Simulation summary

- tetragonal Ti2Pd3Ag in #99: r2SCAN average QTAIM atomic volume of Ti 9.9 Å^3, average QTAIM atomic volume of Pd 18.5 Å^3, average QTAIM atomic volume of Ag 18.4 Å^3
- Mg2AuAlSe4 in I-42m: r2SCAN+rVV10 electric field gradient Vzz at Mg 0.071 ×10²¹ V/m², magnesium electric field gradient (EFG) asymmetry parameter 0.00, abs(CQ) for Mg 0.343 MHz, max. NQR freq. (Mg) 0.103 MHz, electric field gradient Vzz at Al -0.25 ×10²¹ V/m², aluminum electric field gradient (EFG) asymmetry parameter 0.00
- thenardite (Na2SO4) in Fddd, electrons: r2SCAN + SOC Seebeck coefficient at 600 K and a carrier concentration of 1e+18 cm⁻³ -501 uV/K, Seebeck coefficient at 600 K and a carrier concentration of 1e+19 cm⁻³ -306 uV/K, Seebeck coefficient at 600 K and a carrier concentration of 1e+20 cm⁻³ -130 uV/K
- K2BeO2 in P21/c: HSE06 calculated lowest direct bandgap 4.80 eV
- tetragonal Ta2Fe5AlB2 in #127: r2SCAN magnetization 0.022 T, spin polarization of the density of states at the Fermi level -17 %
- Mg3P2 in R-3c: r2SCAN energy above the convex hull 73 meV/atom, cohesive energy 3.13 eV per atom, ρ_calc 2.16 g/cm^3; vs measured: Mg3P2 (Ia-3): density = 2.055 g/cm³
- triclinic RuC4O4F6 in #2: r2SCAN+rVV10 energy separation between the spin-up and spin-down valence band maxima 0.44 eV, conduction band edge splitting ΔEc between spin channels 0.96 eV
- trigonal ZrTaGaC in #164: PBEsol lowest zone-center optical phonon frequency (negative if imaginary) 66.68 cm⁻¹